With PET-OMat-S (machine-learned potential), we obtain for IrCuAl2 in Cmme a cell volume (16 atoms) of 218.0 Å³. With r2SCAN, we obtain for SrAg3Al2 in Pnma a cell volume of 516.0 Å³, a number of formula units Z of 4 and a volume per atom of 21.50 Å³. With r2SCAN, we obtain for InB2 in P6/mmm a cell volume of 35.38 Å³, a number of formula units Z of 1 and a volume per atom of 11.79 Å³. With SevenNet-0 (machine-learned potential), we obtain for IrRu3 in C2/m a cell volume (Z = 2) of 113.1 Å³ and a volume per atom of 14.14 Å³.